Calculated properties

r2SCAN run on AlGaBaO4 (#5) (remark: signs depend on the cell's orientation) finished: ionic contribution to the electro-optic coefficient r32 = -1.77 pm/V, ionic contribution to the electro-optic coefficient r43 = -1.43 pm/V, ionic contribution to the electro-optic coefficient r61 = 0.99 pm/V, ionic contribution to the electro-optic coefficient r22 = -1.36 pm/V, ionic contribution to the electro-optic coefficient r52 = 0.75 pm/V, ionic contribution to the electro-optic coefficient r41 = 0.72 pm/V
r2SCAN and r2SCAN+rVV10 run on KF·2H2O (#26) (remark: signs depend on the cell's orientation) finished: ionic contribution to the electro-optic coefficient r23 = 0.67 pm/V, ionic contribution to the electro-optic coefficient r42 = 0.44 pm/V, ionic contribution to the electro-optic coefficient r33 = -0.17 pm/V, ionic contribution to the electro-optic coefficient r51 = -0.13 pm/V, ionic contribution to the electro-optic coefficient r13 = -0.04 pm/V
r2SCAN run on RhSbSe (#198) (remark: signs depend on the cell's orientation) finished: ionic contribution to the electro-optic coefficient r41 = 0.22 pm/V
r2SCAN run on CsTi3O19P5 (#8) (remark: signs depend on the cell's orientation) finished: ionic contribution to the electro-optic coefficient r11 = -2.99 pm/V, ionic contribution to the electro-optic coefficient r21 = 2.21 pm/V, ionic contribution to the electro-optic coefficient r42 = -2.65 pm/V, ionic contribution to the electro-optic coefficient r62 = 1.62 pm/V, ionic contribution to the electro-optic coefficient r23 = -0.74 pm/V, ionic contribution to the electro-optic coefficient r51 = -0.64 pm/V